{"formula": "TlSr2ScO5", "sg": "Ima2", "xc": "r²SCAN", "unit cell volume [Å³]": 554.0, "number of atoms in the cell": 36, "volume per atom [Å³]": 15.39}
{"formula": "MnCr2SiSe6", "sg": "R3", "xc": "r²SCAN", "volume of the unit cell (hexagonal axes, Z = 3) [Å³]": 616.1}
{"formula": "Hf2Ti2AlN5", "sg": "Imm2", "xc": "MACE-MPA-0 (machine-learned potential)", "cell volume [Å³]": 207.8, "number of atoms in the cell": 20}
{"formula": "MoP", "sg": "P4/nmm", "xc": "PET-OMAD-S (machine-learned potential)", "unit cell volume (4 atoms) [Å³]": 54.55}